MgAl2Se4 [No. 121]
functional: r2SCAN+rVV10
energy above the convex hull: 18 meV/atom
energy of cohesion: 4.01 eV per atom
ρ: 3.76 g cm⁻³